When ZrHfCrC (space group P-6m2, hexagonal) is calculated with PBEsol+DMFT, the coefficient of the T-linear term in the electronic heat capacity is 12.520 mJ/(mol K²). When TaMo2C2 (space group P4/mbm, tetragonal) is calculated with PBEsol+DMFT, the coefficient of the T-linear term in the electronic heat capacity is 6.500 mJ/(mol K²). We ran PBEsol+DMFT on NiCo6Ag (space group P4/mmm, tetragonal) (pressurized to 3 GPa) and found that its coefficient of the T-linear term in the electronic heat capacity is 234.40 mJ/(mol K²). When Mo4Cr3WMn4Al4 (space group P-43m, cubic) is calculated with PBEsol+DMFT, the coefficient of the T-linear term in the electronic heat capacity is 110.99 mJ/(mol K²). We ran PBEsol+DMFT on W3Ti (space group Pm-3n) and found that its coefficient of the T-linear term in the electronic heat capacity is 12.124 mJ/(mol K²). When MgRh4CoGa2 (space group P4/mmm) is calculated with PBEsol+DMFT, the coefficient of the T-linear term in the electronic heat capacity is 4.192 mJ/(mol K²). When Mn2N (space group Pnnm, orthorhombic) is calculated with PBEsol+DMFT, the coefficient of the T-linear term in the electronic heat capacity is 50.52 mJ/(mol K²). When NiPt3Co4 (space group C222, orthorhombic) is calculated with PBEsol+DMFT, the coefficient of the T-linear term in the electronic heat capacity is 197.68 mJ/(mol K²). We ran PBEsol+DMFT on SrCuO4(001) surface (space group P-1, triclinic) (18.4-Å-thick slab) and found that its coefficient of the T-linear term in the electronic heat capacity is 3.942 mJ/(mol K²). We ran PBEsol+DMFT on NbCo2Ti (space group Fm-3m) and found that its coefficient of the T-linear term in the electronic heat capacity is 30.092 mJ/(mol K²). When Y2Rh3Ge (space group R-3m) is calculated with PBEsol+DMFT, the coefficient of the T-linear term in the electronic heat capacity is 7.908 mJ/(mol K²). We ran PBEsol+DMFT on PtCo4Pd (space group P2/m, monoclinic) (lattice fixed to that of MnCo4Pd) and found that its coefficient of the T-linear term in the electronic heat capacity is 112.38 mJ/(mol K²). When Sr2Zn3NiSi4N2 (space group C222, orthorhombic) is calculated with PBEsol+DMFT, the coefficient of the T-linear term in the electronic heat capacity is 6.00 mJ/(mol K²). When Nb2SnTe6 (space group C2/m, monoclinic) is calculated with PBEsol+DMFT, the coefficient of the T-linear term in the electronic heat capacity is 9.639 mJ/(mol K²). We ran PBEsol+DMFT on Fe6AlSnC2 (space group P4/mmm, tetragonal) (ordered P4/mmm structure with 33% unlike-atom pairs) and found that its coefficient of the T-linear term in the electronic heat capacity is 113.8 mJ/(mol K²). We ran PBEsol+DMFT on Ba3Cu2O6(101) surface (space group I4/mmm, tetragonal) (3.8-Å-thick slab) and found that its coefficient of the T-linear term in the electronic heat capacity is 49.65 mJ/(mol K²). When Fe3GaAl (space group R-3m, rhombohedral) is calculated with PBEsol+DMFT, the coefficient of the T-linear term in the electronic heat capacity is 58.05 mJ/(mol K²). We ran PBEsol+DMFT on FeAuSb4 (space group P2/m, monoclinic) ((001) plane strained biaxially by +3%) and found that its coefficient of the T-linear term in the electronic heat capacity is 13.368 mJ/(mol K²). When Ti2TaAl3 (space group Cmmm, orthorhombic) (-3.6% strain along [100], no Poisson relaxation) is calculated with PBEsol+DMFT, the coefficient of the T-linear term in the electronic heat capacity is 10.374 mJ/(mol K²). We ran PBEsol+DMFT on NbC (space group P-6m2, hexagonal) and found that its coefficient of the T-linear term in the electronic heat capacity is 4.250 mJ/(mol K²). When NbC (Fm-3m) is measured, the Sommerfeld coefficient is 2.6 mJ/(mol K²) (low-temperature specific heat). We ran PBEsol+DMFT on AlRhPdZn (space group Imm2, orthorhombic) and found that its coefficient of the T-linear term in the electronic heat capacity is 3.968 mJ/(mol K²). We ran PBEsol+DMFT on Ni2AuCu(110) surface (space group P4mm, tetragonal) (3.8-Å-thick slab) and found that its coefficient of the T-linear term in the electronic heat capacity is 44.36 mJ/(mol K²). When Na2NiZnO4 (space group P2/m, monoclinic) (uniaxial strain ∥ [100]: -1.2%) is calculated with PBEsol+DMFT, the coefficient of the T-linear term in the electronic heat capacity is 14.984 mJ/(mol K²). When V5Tl (space group Cmmm, orthorhombic) is calculated with PBEsol+DMFT, the coefficient of the T-linear term in the electronic heat capacity is 13.296 mJ/(mol K²). When the (100) surface of ScRh2Si (space group I4/mmm) (8.2 Å film) is calculated with PBEsol+DMFT, the coefficient of the T-linear term in the electronic heat capacity is 3.524 mJ/(mol K²). We ran PBEsol+DMFT on Mg3TiRh4 (space group P4/mmm, tetragonal) (uniaxial strain ∥ [001]: +2.4%) and found that its coefficient of the T-linear term in the electronic heat capacity is 7.808 mJ/(mol K²). When VFeRhPt (space group Pmmm, orthorhombic) is calculated with PBEsol+DMFT, the coefficient of the T-linear term in the electronic heat capacity is 21.384 mJ/(mol K²). We ran PBEsol+DMFT on Sc2CuO4 (space group I4/mmm, tetragonal) and found that its coefficient of the T-linear term in the electronic heat capacity is 3.619 mJ/(mol K²). We ran PBEsol+DMFT on MgNi3S4 (space group P-43m, cubic) and found that its coefficient of the T-linear term in the electronic heat capacity is 19.248 mJ/(mol K²). We ran PBEsol+DMFT on NiCu3In2 (space group P-3m1, trigonal) ((10-10) plane strained biaxially by -1.2%) and found that its coefficient of the T-linear term in the electronic heat capacity is 5.088 mJ/(mol K²). When HfVW2O10 (space group Cm, monoclinic) is calculated with PBEsol+DMFT, the coefficient of the T-linear term in the electronic heat capacity is 56.50 mJ/(mol K²). When CoCu5 (space group C2/m) is calculated with PBEsol+DMFT, the coefficient of the T-linear term in the electronic heat capacity is 26.112 mJ/(mol K²).